Calculated properties

crystal	symmetry	case	method	remark	result	observed
ordered Rb0.5K0.5ScS2	P-6m2, hexagonal	-	HSE06+BSE	-	E_B of the lowest-lying direct exciton 0.591 eV; optical gap (lowest bright exciton) 3.044 eV; BSE refractive index at 589 nm 2.628	-
lutetium(III) fluoride (LuF3)	Pm-3m, cubic	started as Pm-3m	HSE06+BSE	doubtful	E_B of the lowest-lying direct exciton 4.181 eV; optical gap (lowest bright exciton) 5.071 eV; BSE refractive index at 589 nm 1.510	LuF3 (Pnma): refractive index = 1.525 (at 589 nm, only one index listed)
Rb2LiBiCl6	Fm-3m	-	G0W0+BSE	-	E_B of the lowest-lying direct exciton 0.947 eV; optical gap (lowest bright exciton) 5.219 eV; BSE refractive index at 589 nm 1.866	-
C7H6FN3O4S2	P1, triclinic	+2.4% biaxial strain in the (001) plane, other dimensions held	HSE06+BSE	-	E_B of the lowest-lying direct exciton 1.794 eV; optical gap (lowest bright exciton) 3.172 eV; BSE refractive index at 589 nm 1.840	-
HfThBr8	I-4m2, tetragonal	on the lattice of HfThCl8	HSE06+BSE	doubtful	E_B of the lowest-lying direct exciton 0.475 eV; BSE refractive index at 589 nm 2.478	-
RbScO2	P4/nmm, tetragonal	at 3 GPa	HSE06+BSE	-	E_B of the lowest-lying direct exciton 1.032 eV; optical gap (lowest bright exciton) 4.311 eV; BSE refractive index at 589 nm 1.905	-
Ba2MgS2Br2	I4/mmm	+2% biaxial strain in the (100) plane	HSE06+BSE	-	E_B of the lowest-lying direct exciton 0.511 eV; BSE refractive index at 589 nm 2.169	-
ZrMo2O8	P-3m1	-	HSE06+BSE	-	E_B of the lowest-lying direct exciton 1.238 eV; optical gap (lowest bright exciton) 3.470 eV; BSE refractive index at 589 nm 2.150	-
Te2SeSO8	Cm, monoclinic	+1% uniaxial strain along [010]	G0W0+BSE	-	E_B of the lowest-lying direct exciton 0.471 eV; optical gap (lowest bright exciton) 4.245 eV; BSE refractive index at 589 nm 2.232	-
lanthanum orthotantalate (LaTaO4)	Cmc21, orthorhombic	-	G0W0+BSE	doubtful	E_B of the lowest-lying direct exciton 0.412 eV; BSE refractive index at 589 nm 2.228	-
NaAg2AlF6	Fm-3m, cubic	-	HSE06+BSE	-	E_B of the lowest-lying direct exciton 2.153 eV	-
ordered RbMg0.5Hg0.5F3	Fm-3m, cubic	-	HSE06+BSE	-	E_B of the lowest-lying direct exciton 1.716 eV; BSE refractive index at 589 nm 1.637	-
epsilon-molybdic anhydride	-	-	HSE06+BSE	-	E_B of the lowest-lying direct exciton 1.117 eV; optical gap (lowest bright exciton) 2.947 eV; photon energy at which the absorption coefficient reaches 10 μm⁻¹ 3.354 eV; optical reflectivity at a wavelength of 589 nm 18.18 %; index of refraction at 589 nm 2.487	MoO3 (Pnma): refractive index = 2.3
KBSiS4	I-4, tetragonal	-	HSE06+BSE	-	E_B of the lowest-lying direct exciton 0.530 eV; optical gap (lowest bright exciton) 4.201 eV; BSE refractive index at 589 nm 2.439	-
LuScV2O8	I-4m2, tetragonal	-	HSE06+BSE	doubtful	E_B of the lowest-lying direct exciton 0.758 eV; BSE refractive index at 589 nm 2.241	-
Zr3SiO8	I-42m, tetragonal	-	HSE06+BSE	-	E_B of the lowest-lying direct exciton 0.887 eV; optical gap (lowest bright exciton) 5.320 eV; BSE refractive index at 589 nm 2.126	-
burnt lime (CaO)	-	-1% biaxial strain in the (110) plane	HSE06+BSE	-	E_B of the lowest-lying direct exciton 0.469 eV; optical gap (lowest bright exciton) 5.103 eV; BSE refractive index at 589 nm 2.024	unstrained CaO (lime, Fm-3m): refractive index = 1.84 (average index)
r-BN	R3m	-	HSE06+BSE	-	E_B of the lowest-lying direct exciton 0.843 eV; optical gap (lowest bright exciton) 5.158 eV; BSE refractive index at 589 nm 2.208	BN (cubic, F-43m): refractive index = 2.12; BN (hBN, P63/mmc): exciton binding energy = 149 meV (single crystal, optical absorption and cathodoluminescence)
K2HfTeO6	Fm-3m, cubic	-1.2% uniaxial strain along [001]	HSE06+BSE	-	E_B of the lowest-lying direct exciton 0.634 eV; BSE refractive index at 589 nm 2.019	-
ordered Sc0.5Al0.5N	R3m, rhombohedral	-	HSE06+BSE	-	E_B of the lowest-lying direct exciton 0.563 eV; optical gap (lowest bright exciton) 3.443 eV; BSE refractive index at 589 nm 2.415	-